First-principles data

NpTbBaO6 [P-31c]
functional: r2SCAN
distance to the next valence band: 0.03 eV

Ag2NO3F [P-6m2]
functional: HSE06
calculated band gap: 0.4 eV

Ga2InNAs2 [P3m1]
functional: PET-OMat-S (machine-learned potential)
bulk modulus: 63 GPa

Mo3WSe2S6 [P3m1]
functional: r²SCAN and r²SCAN+rVV10
remark: signs depend on the cell's orientation
Pockels coefficient (r33): -0.20 pm/V
Pockels coefficient (r22): 0.14 pm/V
Pockels coefficient (r51): -0.06 pm/V
Pockels coefficient (r13): -0.03 pm/V

PuH2S3O12 [P-1]
functional: r²SCAN+U
energy above hull: 0.0 meV/atom
density: 4.13 g/cm³

YTOS [I4/mmm]
functional: HSE06 + spin-orbit coupling
undoped carriers of each sign (900 K): 1.2e+15 per cm³

HfSc3Na3O8 [R-3m]
functional: r2SCAN
electron density of states mass: 1.2 m_e
effective density of conduction states at 300 K: 3.4e+19 per cm³
distance to the next conduction band: 0.18 eV
hole mass: 3.3 m_e
hole density of states mass: 12 m_e
effective density of valence states at 300 K: 1.1e+21 per cm³

PaCaLi2Se4 [I-4m2]
functional: r2SCAN
nearest neighbours (Pa–Se): 2.81 Å
nearest neighbours (Ca–Se): 2.89 Å
nearest neighbours (Li–Se): 2.89 Å

VRh2Ge [Cmcm]
functional: r2SCAN
states at the Fermi level per eV per atom of its element (Rh 4d): 0.48
states at the Fermi level per eV per atom of its element (V 3d): 1.20
states at the Fermi level per eV per atom of its element (Ge 4s): 0.031
states at the Fermi level per eV per atom of its element (Ge 4p): 0.16

La2Pt6P [C2/m]
functional: r2SCAN
mean Bader charge (La): 1.66 e
mean Bader charge (Pt): -0.56 e
mean Bader charge (P): 0.04 e

Hg2CdMg3S6 [C2/m]
functional: HSE06
formation energy: -0.9 eV/atom

alpha-quartz germania, Si_Ge–V_Ge
functional: r2SCAN
remark: the host may rearrange around Si_Ge–v_Ge(-2); Si_Ge–v_Ge can rearrange into a lower defect
metastable transition level above valence band (-1/-2): 2.61 eV
metastable transition level above valence band (-2/-3): 3.98 eV

auric oxide [Fdd2], (010) facet, O-terminated, with Au beneath, from the bulk band edges
functional: HSE06
surface ionization energy: 7.4 eV

Al5Sc2Si [P4/mmm]
functional: r²SCAN+rVV10
shear modulus: 61 GPa
Young's modulus: 150 GPa

AuCeSi [P63mc]
functional: PBEsol
density: 9.552 g/cm³
mean distance to the nearest neighbour: 2.699 Å
lattice constant a: 4.266 Å
lattice constant c: 8.057 Å
mean distance from Si to its 3 nearest neighbours: 2.463 Å

Al3Ir2CoZrHf2 [Amm2]
functional: r2SCAN
magnetic moment: 0.1 μB/atom

Se2S [P1], negative charge carriers (e⁻)
functional: HSE06 + spin-orbit coupling
Seebeck coefficient at 300 K (doping 1e+18 per cm³): -468 μV/K
Seebeck coefficient at 300 K (doping 1e+19 per cm³): -277 μV/K
Seebeck coefficient at 300 K (doping 1e+20 per cm³): -114 μV/K
Seebeck coefficient at 300 K (doping 1e+21 per cm³): -28 μV/K

calcium metavanadate [C2/m]
functional: BLYP
remark: it relaxed far from the starting structure
volume: 16 Å³/atom

Cd4TeS3 [Pmn21]
functional: r²SCAN+rVV10
shear modulus: 15 GPa
Young's modulus: 41.3 GPa

MoB–Cd2SeTe(110) interface
functional: r2SCAN
interface energy: 1.57 J/m²

pyrochlore-type nickel trifluoride
functional: r2SCAN
density: 3.24 g/cm³
energy above competing phases: 31 meV/atom
cohesive energy: 3.74 eV/atom
states at Fermi level: 0.09 per eV per atom

PuU2K2Se6 [C2/m]
functional: r²SCAN+rVV10 shifted to the HSE06 gap
refractive index at long wavelengths: 3.27
electronic permittivity: 10.7
refractive index at 589 nm: 2.29
birefringence at long wavelengths: 2.052
birefringence at 589 nm: 0.399
onset of direct absorption at 1 per μm: 0.61 eV

Fr2SiF6 [Fm-3m]
functional: r²SCAN shifted to the HSE06 gap
onset of direct absorption at 10 per μm: 9.71 eV
direct absorption at 589 nm: 0.00 per μm
efficiency of an ideal solar cell 0.5 μm thick by direct absorption: 0.0 %

HgCd2Te3 [I4/mmm]
functional: r2SCAN
formation energy: -0.3 eV/atom